- NaGaBr2Cl2 (Fmm2): HSE calculated direct band gap 5.27 eV
- CdPt₃O₆ (Cmmm, #65): HSE calculated direct band gap 1.24 eV, ρ 11.39 g/cm3